We ran DFT (r2SCAN) on Ru₂TiHf₃ (P4/mmm) and found that its DOS at EF with SOC is 0.68 per eV per atom and its spin-orbit-corrected cohesive energy E_coh is 6.38 eV atom⁻¹.

When Ti2Co2Pt (P4/mbm) is calculated with DFT (r2SCAN), the DOS at EF with SOC is 0.53 per eV per atom and the spin-orbit-corrected cohesive energy E_coh is 5.23 eV atom⁻¹.

We ran r2SCAN+rVV10 on Na3ReBr8 (C222) and found that its DOS at EF with SOC is 0.37 per eV per atom.

We ran DFT (r2SCAN) on IrRuNiTa (Pmmm) and found that its DOS at EF with SOC is 0.54 per eV per atom and its spin-orbit-corrected cohesive energy E_coh is 6.61 eV atom⁻¹.

We ran DFT (r2SCAN) on ZnNi₂Hf (Fm-3m) and found that its DOS at EF with SOC is 0.58 per eV per atom and its spin-orbit-corrected cohesive energy E_coh is 4.58 eV atom⁻¹.

We ran DFT (r2SCAN) on antiperovskite TlY₃C (Pm-3m) and found that its DOS at EF with SOC is 0.06 per eV per atom.

When Ti3W (Fm-3m) is calculated with DFT (r2SCAN), the DOS at EF with SOC is 1.36 per eV per atom and the spin-orbit-corrected cohesive energy E_coh is 5.32 eV atom⁻¹.

We ran DFT (r2SCAN) on ZrPd6Sb (P4/mmm) and found that its DOS at EF with SOC is 0.49 per eV per atom.

We ran DFT (r2SCAN) on BiSrBa₂O₆ (P-31c) and found that its DOS at EF with SOC is 0.68 per eV per atom.

When GaNiPt₂ (P4/mmm) is calculated with DFT (r2SCAN), the DOS at EF with SOC is 0.46 per eV per atom.

We ran DFT (r2SCAN) on IrMg₈Ge₂ (C2/m) and found that its DOS at EF with SOC is 0.20 per eV per atom.

When HfPd₂Sb (P6₃/mmc) is calculated with DFT (r2SCAN), the DOS at EF with SOC is 0.55 per eV per atom.

When Co3Ni12Ir (P4/mmm) is calculated with DFT (r2SCAN), the DOS at EF with SOC is 1.09 per eV per atom and the spin-orbit-corrected cohesive energy E_coh is 4.67 eV atom⁻¹.

We ran DFT (r2SCAN) on Ga₂Au₅Cu₄ (C2/m) and found that its DOS at EF with SOC is 0.28 per eV per atom.

We ran DFT (r2SCAN) on Ru₂Bi₂O₇ (Fd-3m) and found that its DOS at EF with SOC is 0.26 per eV per atom.

When Cu₃IrSc₄ (P4/mmm) is calculated with DFT (r2SCAN), the DOS at EF with SOC is 0.61 per eV per atom and the spin-orbit-corrected cohesive energy E_coh is 4.76 eV atom⁻¹.

We ran DFT (r2SCAN) on Pd₈ScSb₂ (C2/m) and found that its DOS at EF with SOC is 0.37 per eV per atom.

When ZnAu₂Cu₆ (C2/m) is calculated with DFT (r2SCAN), the DOS at EF with SOC is 0.27 per eV per atom.

When Ca3TlN (Pm-3m) is calculated with DFT (r2SCAN), the DOS at EF with SOC is 0.55 per eV per atom.

We ran DFT (r2SCAN) on Rh2PtSb (Immm) and found that its DOS at EF with SOC is 1.10 per eV per atom.

When AuNi₂La₅ (I4/mcm) is calculated with DFT (r2SCAN), the DOS at EF with SOC is 0.91 per eV per atom.

When LaPTe (P2₁/m) is calculated with r2SCAN+rVV10, the DOS at EF with SOC is 0.26 per eV per atom.

When FeMnHf₂ (P4/mmm) is calculated with DFT (r2SCAN), the DOS at EF with SOC is 1.03 per eV per atom and the spin-orbit-corrected cohesive energy E_coh is 5.02 eV atom⁻¹.

When Pt₄Pd₅Fe₄ (I4/m) is calculated with DFT (r2SCAN), the DOS at EF with SOC is 0.49 per eV per atom.